When CaMoF6 (space group R-3) is calculated with r²SCAN+U, the mean phonon frequency (Ca) is 226 cm-1, the mean phonon frequency (Mo) is 259 cm-1 and the mean phonon frequency (F) is 257 cm-1.
When TbCl2F (space group C2/c) is calculated with DFT-r2SCAN, the mean phonon frequency (Tb) is 123 cm-1, the mean phonon frequency (Cl) is 178 cm-1 and the mean phonon frequency (F) is 267 cm-1.
When La2O2(O2) (space group C2/m) is calculated with DFT-r2SCAN, the mean phonon frequency (La) is 144 cm-1 and the mean phonon frequency (O) is 352 cm-1.
We ran DFT-r2SCAN on CuAu2PS4 (space group P1) and found that its mean phonon frequency (Cu) is 103 cm-1, its mean phonon frequency (Au) is 71 cm-1, its mean phonon frequency (P) is 370 cm-1 and its mean phonon frequency (S) is 267 cm-1.
When LaNi2AsN (space group Cmcm) is calculated with DFT-r2SCAN, the mean phonon frequency (La) is 127 cm-1, the mean phonon frequency (Ni) is 170 cm-1, the mean phonon frequency (As) is 188 cm-1 and the mean phonon frequency (N) is 370 cm-1.
We ran r²SCAN+rVV10 on Ac2GeCl2 (space group P-3m1) and found that its mean phonon frequency (Ac) is 78 cm-1, its mean phonon frequency (Ge) is 138 cm-1 and its mean phonon frequency (Cl) is 157 cm-1.
When MgGaRhO4 (space group Imma) is calculated with DFT-r2SCAN, the mean phonon frequency (Mg) is 353 cm-1, the mean phonon frequency (Ga) is 244 cm-1, the mean phonon frequency (Rh) is 263 cm-1 and the mean phonon frequency (O) is 494 cm-1.
We ran DFT-r2SCAN on Ti3Nb2C4 (space group C2/m) and found that its mean phonon frequency (Ti) is 298 cm-1, its mean phonon frequency (Nb) is 216 cm-1 and its mean phonon frequency (C) is 592 cm-1.